{"compound": "In5RhLa", "space_group": "No. 123", "method": "r²SCAN", "energy of the highest-frequency phonon mode [meV]": 23}
{"compound": "LaNi2As2", "space_group": "P4/nmm", "method": "r²SCAN", "energy of the highest-frequency phonon mode [meV]": 31}
{"compound": "NiLa", "space_group": "No. 63", "method": "r²SCAN", "energy of the highest-frequency phonon mode [meV]": 19}
{"compound": "Ga4As3P", "space_group": "P-43m", "system": "holes", "method": "PBEsol on HSE06 bands with spin–orbit coupling", "energy of the highest-frequency phonon mode [meV]": 43}
{"compound": "SrNi2P4", "space_group": "Fddd", "method": "r²SCAN", "energy of the highest-frequency phonon mode [meV]": 55}
{"compound": "Ti3NiAl2N", "space_group": "Fd-3m", "method": "r²SCAN", "energy of the highest-frequency phonon mode [meV]": 68}
{"compound": "Rh5Ca2B4", "space_group": "No. 69", "method": "r²SCAN", "energy of the highest-frequency phonon mode [meV]": 90}